Calculated properties

[HSE06] SrMg2N2 [P-3m1, #164], interstitial Sr (remark: further charges may be stable): ε(+2/+1) − E_v = 2.86 eV, E_c − ε(+2/+1) = 0.05 eV, ε(+1/0) − E_v = 2.90 eV, E_c − ε(+1/0) = 0.01 eV
[r2SCAN] UIn3 [Pm-3m]: U-site V_zz = 0.00 ×10²¹ V/m², In-site V_zz = 14.4 ×10²¹ V/m², indium electric field gradient (EFG) asymmetry parameter = 0.00, In NQCC (absolute value) = 270 MHz, highest nuclear quadrupole resonance frequency of indium = 45.0 MHz
[r²SCAN with spin–orbit coupling] MoO2Cl2·H2O [Pmn2_1, #31], hole-type charge carriers: S (600 K, doping 1e+18 cm⁻³) = 844 μV/K, S (600 K, doping 1e+19 cm⁻³) = 646 μV/K, S (600 K, doping 1e+20 cm⁻³) = 448 μV/K, S (600 K, doping 1e+21 cm⁻³) = 252 μV/K
[r2SCAN] Ca2Cu2ZrS5 [C2/m, #12], at 300 K: median mean free path (MFP) of heat-conducting phonons = 11 nm, median group velocity of heat-carrying phonons = 2.6 km s⁻¹, τ_median of heat-conducting phonons = 4.2 ps
[PBEsol] 2H-YCuO2, Ti replacing Y, 1 in 8: total magnetic moment per cell = 1 μB, largest on-site spin moment = 0.676 μB
[r²SCAN+rVV10] BaPdTe [P63/mmc]: bulk/shear modulus ratio = 2.05, longitudinal sound velocity = 3.66 km s⁻¹, shear sound velocity = 1.99 km s⁻¹, average sound velocity = 2.22 km s⁻¹, Debye temperature T_D = 216 K, lower limit of lattice thermal conductivity = 0.45 W/(m K)
[r2SCAN] fluorite-type BaF2: second-order elastic constant C33 = 94.2 GPa, second-order elastic constant C44 = 26.2 GPa, second-order elastic constant C66 = 26.2 GPa; vs experiment: C44 25.4 GPa (CaF2 type, single crystal, 298 K)
[r2SCAN] LiZnPS4 [I-4]: constant-volume specific heat capacity at 298 K = 0.637 J/(g K)
[PBEsol] Ag2Fe3Ge [R-3m, #166] (remark: not the ground state): mean density of states in a window of roughly ±0.2 eV centred on E_F = 0.962 states/eV per atom, DOS spin polarization near E_F = -50.80 %, largest on-site spin moment = 2.304 μB, MCA energy (positive for easy-axis anisotropy) = -0.175 meV atom⁻¹, MAE density (easy axis if positive) = -2.056 MJ/m³, orbital part of the moment on the most strongly magnetic element = 0.044 μB
[r2SCAN] epsilon-Fe2N, (0001) surface, terminated by half a layer of N, with 3 Fe beneath: direction-averaged surface stress (tensile positive) = 2.0 N/m
[r2SCAN] half-Heusler ZrCoBi, at 300 K: frequency at 50% cumulative lattice thermal conductivity for 100 nm grains = 83 cm-1, frequency at 90% cumulative lattice thermal conductivity for 100 nm grains = 177 cm-1
[PBEsol] Ag2SiS3 [P21/c], (001) surface: valence band maximum below the vacuum level = 5.51 eV
[HSE06] Rb2TeBr2Cl4 [I4/m]: calculated smallest valence-to-conduction band separation at the same k-point = 3.25 eV, calculated fundamental gap including spin–orbit effects = 2.75 eV, calculated direct band gap with SOC = 3.14 eV
[r²SCAN+rVV10] RbGaS2 [C2/c, #15], at 300 K: median mean free path (MFP) of heat-conducting phonons = 32 nm, median group velocity of heat-carrying phonons = 2.0 km s⁻¹, τ_median of heat-conducting phonons = 13 ps
[r²SCAN with HSE06 band edges] Ta on a SiGe(110) substrate: electron injection barrier = 0.68 eV, hole injection barrier = 0.35 eV
[r²SCAN with spin–orbit coupling] RbNaPbF6 [P312, #149]: SOC-corrected r2SCAN band gap = 4.58 eV
[r2SCAN] tetragonal BaO2: mean static relative permittivity ε_s = 14.4, mean polar optical phonon energy = 43 meV, mean energy of the phonon modes ⟨E_ph⟩ = 31 meV; vs experiment: static permittivity 10.7 (298 K, at 2 MHz)
[PBE] Y2CoPdSi2 [Pmmn]: net spin moment = 0.00 Bohr magnetons per atom
[r²SCAN+U] LaY3Cr4O12 [Pm, #6]: formation energy relative to the convex hull = 13 meV atom⁻¹, density = 5.97 g/cm3
[r2SCAN] Y7Ni5In6Ge3 [P-6] (remark: metallic, and in good metals electrons carry most of the heat): bulk/shear modulus ratio = 1.84, longitudinal sound velocity = 4.66 km s⁻¹, shear sound velocity = 2.62 km s⁻¹, average sound velocity = 2.91 km s⁻¹, Debye temperature T_D = 316 K, lower limit of lattice thermal conductivity = 0.73 W/(m K)
[r²SCAN with spin–orbit coupling] Cu2HgGeTe2S2 [Fmm2, #42] (remark: The undoped crystal's own electrons and holes change the coefficient by 10 μV/K or more up to 10²⁰ per cm³ at 300 K, up to 10²⁰ at 600 K and up to 10²¹ at 900 K, and the second set's often at heavier doping and lower temperature too. Those values, of which some even have their sign reversed, hang on the overlap, and on giving electrons and holes the same relaxation time. r2SCAN can close a real gap. HSE06 gives these bands a gap of 0.40 eV): σ_a/τ (undoped, 300 K) = 2.7 ×10¹⁸ per Ω m s, σ_a/τ (undoped, 600 K) = 5.7 ×10¹⁸ per Ω m s, σ_a/τ (undoped, 900 K) = 10 ×10¹⁸ per Ω m s, undoped conductivity σ along lattice vector b divided by scattering time τ at room temperature = 3.1 ×10¹⁸ per Ω m s, undoped conductivity σ along lattice vector b divided by scattering time τ at 600 K = 5.2 ×10¹⁸ per Ω m s, undoped conductivity σ along lattice vector b divided by scattering time τ at 900 K = 8.1 ×10¹⁸ per Ω m s
[r2SCAN] Ti4Rh3 [I4/mmm, #139]: V/N = 15.0 A^3/atom
[r2SCAN] LiYbS2 [R-3m, #166]: reflectance at a wavelength of 450 nm = 16 %, reflectance at a wavelength of 550 nm = 14 %, reflectance at a wavelength of 633 nm = 12 %, reflectance at a wavelength of 650 nm = 13 %
[r²SCAN+rVV10 with HSE06 band edges] orthorhombic PtGe2(101)/tetragonal AgAlSe2(101) interface (remark: this method failed a lab check: a barrier's change between two metals on one substrate): electron injection barrier = 1.08 eV, hole injection barrier = 1.24 eV